Computed values

ordered RbGaSi0.5Ge0.5 [P-6m2, #187], +1% biaxial strain parallel to (0001) by r²SCAN => elastic strain energy 2.302 meV atom⁻¹, average in-plane stress (tensile positive) 1.218 GPa
ordered In0.25Ga0.75P0.75As0.25 [R3m, #160], -1% biaxial strain parallel to (0001) by rVV10 => elastic strain energy 2.231 meV atom⁻¹, average in-plane stress (tensile positive) -1.501 GPa
Ca3MgSr2Ba6 [Imm2, #44], uniaxial ε_[100] = +1.5%, ε⊥ = 0 by r²SCAN => elastic strain energy 0.807 meV atom⁻¹, tension-positive uniaxial stress 0.330 GPa
AlFe4VSi2 [R-3m, #166], -2.25% biaxial strain parallel to (10-10) by SevenNet-l3i5 (machine-learned potential) => elastic strain energy 12.64 meV atom⁻¹, average in-plane stress (tensile positive) -8.255 GPa
Ta2O5 (tantala) [Cmmm, #65], under +1.8% shear between [100] and [010] by PET-OMat-S (machine-learned potential) => elastic strain energy 0.251 meV atom⁻¹, shear stress 0.281 GPa
K4Au2PBi [Amm2, #38], +1% [100] uniaxial strain by PET-OMAD-S (machine-learned potential) => elastic strain energy 0.178 meV atom⁻¹, tension-positive uniaxial stress 0.142 GPa
BiAlSe [P21/m, #11], +2.4% [010] uniaxial strain by LDA => elastic strain energy 2.982 meV atom⁻¹, tension-positive uniaxial stress 1.428 GPa
stannite-type copper zinc tin sulfide, +0.75% [100] uniaxial strain by N12 => elastic strain energy 0.140 meV atom⁻¹, tension-positive uniaxial stress 0.410 GPa
NaLaTi2O6 (sodium lanthanum titanate) [P4/mmm, #123], +0.8% [110] uniaxial strain by r²SCAN => elastic strain energy 0.561 meV atom⁻¹, tension-positive uniaxial stress 2.131 GPa
AlGaNP [R3m, #160], +1% biaxial strain parallel to (0001) by HSE => elastic strain energy 2.127 meV atom⁻¹, average in-plane stress (tensile positive) 2.253 GPa
ordered Ge0.625Si0.375 [Pm, #6], +3.6% biaxial strain parallel to (001) by Tersoff (force field) => elastic strain energy 29.99 meV atom⁻¹, average in-plane stress (tensile positive) 5.844 GPa
ordered Sn0.5Ge0.5Se0.5Te0.5 [P21/m, #11], +2% [010] uniaxial strain by r2SCAN+rVV10 => elastic strain energy 1.694 meV atom⁻¹, tension-positive uniaxial stress 0.975 GPa
ordered RbKSe0.5S0.5 [Pmn21, #31], +0.5% biaxial strain parallel to (010) by r²SCAN => elastic strain energy 0.199 meV atom⁻¹, average in-plane stress (tensile positive) 0.186 GPa
fergusonite LuNbO4 [C2/c], +4.5% biaxial strain in the (001) plane, other dimensions held by MACE-MPA-0 (machine-learned potential) => elastic strain energy 40.85 meV atom⁻¹, average in-plane stress (tensile positive) 10.42 GPa
Co2Cr [Cmcm, #63], +1% biaxial strain parallel to (001) by PET-OMat-S (machine-learned potential) => elastic strain energy 2.942 meV atom⁻¹, average in-plane stress (tensile positive) 4.327 GPa
Al2SrTe4 [P4/nbm, #125], -1% biaxial strain parallel to (110) by LDA => elastic strain energy 1.749 meV atom⁻¹, average in-plane stress (tensile positive) -0.770 GPa